First-principles data

CdSe0.977O0.023 (P63mc, no. 186), random mixed crystal by HSE => calculated band gap with spin-orbit coupling 1.38 eV
Cr3MnGa2 (P4mm, no. 99) by r²SCAN => energy of formation -0.1 eV/atom
K3V5O14 (potassium pentavanadate) (P-1, no. 2) by r2SCAN+rVV10 => bulk modulus 24 GPa
C32H30S2 (P-1) by r2SCAN+rVV10 => electron mass (at 18° from [1−10]) 1.6 m_e, electron mass (at 18° from [110]) 9.2 m_e
LiV3O6(TeO3)2 (P-1, no. 2) by r²SCAN => mean Bader basin volume (Li) 3.3 Å³, mean Bader basin volume (V) 6.7 Å³, mean Bader basin volume (Te) 16.1 Å³, mean Bader basin volume (O) 14.5 Å³
RhPdZnGa (F-43m, no. 216), (1 1 0) slab, 17.0 Å thick by PET-MAD-S 1.6 (machine-learned potential) => surface energy 1.4 J/m2
TaNi14Zn (P4/mmm, no. 123) by r2SCAN with spin–orbit coupling => magnetic anisotropy constant 0.068 MJ/m³, magnetic anisotropy energy 0.0063 meV per magnetic atom, spin magnetisation 0.47 T
PbB4O7 (lead tetraborate) (Pmn21, no. 31), interstitial B (B_i) by r2SCAN with HSE06 band edges (remark: further charges may be stable) => zero phonon line (hole capture at charge +2) 3.58 eV, relaxation energy (hole capture at charge +2) 1.46 eV, mean phonon energy (hole capture at charge +2) 87 meV, lower bound on the Huang Rhys factor (hole capture at charge +2) 16.7, classical barrier to nonradiative capture (hole capture at charge +2) 0.77 eV, emission peak if radiative (hole capture at charge +2) 2.12 eV
LaIr3Al2 (P6/mmm, no. 191) by r²SCAN => mean Bader basin volume (La) 20.4 Å³, mean Bader basin volume (Ir) 24.7 Å³, mean Bader basin volume (Al) 5.4 Å³
Y8P3OS4 (R-3m, no. 166) by r²SCAN => daylight through a 10 nm film 85 %, width of hyperbolic range 0.00 eV, mean interband ε2 from 800 to 2500 nm 9.6
ordered Sr0.75Ca0.25 (P4/mmm, no. 123) by r²SCAN => elastic constant (C11) 22.9 GPa, elastic constant (C12) 3.5 GPa, elastic constant (C13) 11.2 GPa, elastic constant (C33) 16.7 GPa, elastic constant (C44) 9.5 GPa, elastic constant (C66) 2.8 GPa
Hf3N4 (trihafnium tetranitride) (C2/m, no. 12), P substituting for N (PN), most favourable growth environment for this defect, position 4i, (x, y, z) = (0.38, 0, 0.11) by r2SCAN with HSE06 band edges (remark: further charges may be stable) => formation energy with Fermi level at valence band top (charge +4) -2.99 eV, formation energy with Fermi level at valence band top (charge +1) 1.09 eV, formation energy with Fermi level at valence band top (charge 0) 1.82 eV
KV2IO8 (C2/m, no. 12) by r²SCAN => electrons per atom (filled shells, O 2p) 4.8, band centre from the valence band top (filled shells, O 2p) -3.09 eV
NdAgPb (P63mc, no. 186) by r²SCAN => unscreened plasma energy of free electrons 1.63 eV, least unscreened plasma energy over polarisations 1.15 eV, lowest plasmon 10.94 eV, sunlight absorbed by an opaque piece 47 %, daylight through a 10 nm film 21 %, width of hyperbolic range 0.00 eV
FrNpSe3 (Pm-3m, no. 221) by r2SCAN+rVV10 => magnetisation 0.14 T, spin polarisation at Fermi level 100 %
MgGa2SiN4 (I-42m, no. 121) by r²SCAN => static permittivity 9
Sc2TaCo3 (Cmmm, no. 65) by r²SCAN => unscreened plasma energy of free electrons 3.66 eV, least unscreened plasma energy over polarisations 2.81 eV, lowest plasmon 15.72 eV, sunlight absorbed by an opaque piece 50 %, daylight through a 10 nm film 22 %, width of hyperbolic range 0.00 eV
Cs3NaIrO4 (C2/c, no. 15) by r²SCAN => field gradient Vzz (Na) -3.04 ×10²¹ V/m², field gradient's asymmetry (Na) 0.85, quadrupole coupling size (Na) 7.65 MHz, highest NQR line (Na) 4.27 MHz
MgHg2CdSe4 (I-42m) by r2SCAN+rVV10 => isochoric specific heat at 298 K 0.224 J/(g K)
FrTl3Br8 (P-3m1, no. 164) by r2SCAN+rVV10 => mean Bader charge (Fr) 0.88 e, mean Bader charge (Tl) 0.98 e, mean Bader charge (Br) -0.48 e
Ru2Si (P-62m, no. 189), (10-10) slab by r²SCAN => surface energy 2.5 J/m2
RaAlSi5O2N7 (P1, no. 1) by HSE => calculated band gap 5.1 eV
ordered AgIn0.5Al0.5O2 (P-3m1, no. 164) by r2SCAN with spin–orbit coupling => valence spin splitting 0.00 meV, valence spin splitting coefficient α 0.00 eV Å, conduction spin splitting 0.00 meV, conduction spin splitting coefficient α 0.00 eV Å
Sb2P4O13 (C2/c) by r2SCAN with spin–orbit coupling => valence spin splitting 0.00 meV, valence spin splitting coefficient α 0.00 eV Å, conduction spin splitting 0.00 meV, conduction spin splitting coefficient α 0.00 eV Å
LaYZnGa (F-43m, no. 216) by r²SCAN => states at the Fermi level 0.74 per eV per atom
MgCu2TiTe4 (I-42m) by HSE => volume 29 Å³/atom
Y3CBiN (P-3m1) by r²SCAN => energy of formation -1.1 eV/atom
Rb2Li2NpSe4 (C2/m, no. 12) by r2SCAN+rVV10 shifted to the HSE06 gap => refractive index at 589 nm (at 6° from c) 2.24, refractive index at 589 nm (at 4° from b) 2.41, refractive index at 589 nm (nearly perpendicular to the bc plane) 2.43
Pd5Ag2Sb (I4/mmm) by r²SCAN => states at the Fermi level per eV per atom of its element (Pd 4d) 0.37, states at the Fermi level per eV per atom of its element (Ag 4d) 0.069, states at the Fermi level per eV per atom of its element (Sb 5s) 0.051, states at the Fermi level per eV per atom of its element (Sb 5p) 0.60
K8Sr8PbSn7HBr2Cl36F (P1) by r²SCAN => bulk modulus 23 GPa
La2MgZrO (P4/mmm) by r²SCAN => electrons per atom (filled shells, O 2p) 4.8, band centre from the Fermi level (filled shells, O 2p) -5.94 eV
SiNF7 (R3m) by HSE => calculated band gap 8.8 eV